Computed values

We ran a learned potential, Reuss's bound at 300 K, on a structure that the potential relaxed and DFT didn't on Ga2Te5 in I4/m and found that its Reuss-averaged bulk modulus BR at room temperature (ML potential) is 23.9 GPa.